Calculated properties

According to r2SCAN+rVV10, NaSrBiCl6 in P-31c, #163 has a cell volume V (18 atoms) of 524.7 Å³. At the GGA-PBE level, Si2CGe in Pmn2_1, #31 shows a cell volume V of 120.8 Å³ and a number of atoms in the cell of 8. According to r²SCAN, KGaSe3 in Cmc2_1, #36 has a cell volume V (20 atoms) of 549.4 Å³. According to r²SCAN, K2PbMoWO8 in R3m, #160 has a cell volume V (hexagonal axes) of 654.7 Å³ and a number of formula units Z of 3. According to r²SCAN, RbInO2 in Pbca has a cell volume V (64 atoms) of 1245 Å³. At the GGA-PBEsol level, Cs4AsI in Imma shows a cell volume V (48 atoms) of 2664 Å³ and a volume per atom of 55.51 Å³. At the SevenNet-l3i5 (machine-learned potential) level, NiAgCu4 in Pm shows a cell volume V of 76.54 Å³, a number of atoms in the cell of 6 and a volume per atom of 12.76 Å³. At the r2SCAN+D3(BJ)-ATM level, Ag2HgGeSe2Te2 in Fmm2, #42 shows a cell volume V of 928.1 Å³ and a number of atoms in the cell of 32. According to r²SCAN, orthorhombic WP has a cell volume V (8 atoms) of 116.3 Å³. According to BEEF-vdW, Y6Zn4AlGa in C2/m, #12 has a cell volume V of 555.0 Å³ and a number of atoms in the cell of 24. At the OFR2 level, TaNbAgNi in P4mm, #99 shows a cell volume V of 63.00 Å³ and a number of formula units Z of 1. At the MACE-MPA-0+D3(BJ) (machine-learned potential) level, Zn2SbI in P3m1, #156 shows a cell volume V of 127.1 Å³ and a number of atoms in the cell of 4. According to r²SCAN, ZrNiSb in P6_3mc, #186 has a cell volume V (6 atoms) of 110.2 Å³ and a volume per atom of 18.36 Å³. At the r2SCAN+rVV10 level, Cs6Te2BrCl in P-3m1, #164 shows a cell volume V of 446.2 Å³ and a number of formula units Z of 1. At the MACE-MPA-0 (machine-learned potential) level, Ba2Zn4Bi3P in C222, #21 (remark: doubtful: it relaxed to a cell whose proportions differ from the given one's by over 8%) shows a cell volume V (Z = 2) of 535.9 Å³. According to EAM (force field), Co2PtNi in Cmmm, #65 has a cell volume V of 94.05 Å³, a number of atoms in the cell of 8 and a volume per atom of 11.76 Å³. At the GGA-PBEsol level, NbWC in P4/nmm shows a cell volume V of 77.22 Å³, a number of formula units Z of 2 and a volume per atom of 12.87 Å³. According to GGA-PBEsol, MgHgSe2 in Pmn2_1, #31 has a cell volume V (8 atoms) of 202.3 Å³. At the GGA-PBEsol level, Ga4Al3InAs4Sb4 in Cm, #8 shows a cell volume V of 863.2 Å³ and a number of formula units Z of 2. According to GGA-PBE, Li3VS4 in I-42m has a cell volume V (16 atoms) of 334.4 Å³. According to HSE, La2CdThO6 in R-3m has a cell volume V (hexagonal axes, Z = 3) of 522.3 Å³. At the r2SCAN+rVV10 level, KNa2Bi in Fm-3m, #225 shows a cell volume V of 476.5 Å³ and a number of formula units Z of 4. According to PET-MAD-S 1.6+D3(BJ) (machine-learned potential), InGaAl2N4 in C2/m, #12 has a cell volume V (16 atoms) of 152.0 Å³ and a volume per atom of 9.502 Å³. At the r2SCAN+rVV10 level, InSnF7 in P21 shows a cell volume V (18 atoms) of 235.6 Å³ and a volume per atom of 13.09 Å³. According to MS-PBEl, FeGa in Pm-3m, #221 has a cell volume V (Z = 1) of 25.03 Å³. At the DFT-LDA level, AlZr3Ti2 in P4/mmm shows a cell volume V of 112.7 Å³ and a number of atoms in the cell of 6. According to r²SCAN, 1144-type CsCaFe4As4 has a cell volume V of 212.8 Å³ and a number of formula units Z of 1. At the r²SCAN level, Hf3SiO8 in P-43m shows a cell volume V (Z = 1) of 124.9 Å³. At the r2SCAN+rVV10 level, CsTi3Bi4 in R-3m, #166 shows a cell volume V (hexagonal axes, Z = 6) of 1360 Å³ and a volume per atom of 28.33 Å³. According to GGA-PBEsol, CaCuSe2 in P4/mmm, #123 has a cell volume V (Z = 1) of 89.27 Å³. According to PBE+D3(BJ), AgAlSSe in Cc has a cell volume V (Z = 4) of 358.5 Å³. According to GGA-PBEsol, Pb4ZnS3Se2 in I4mm, #107 has a cell volume V (Z = 2) of 502.8 Å³.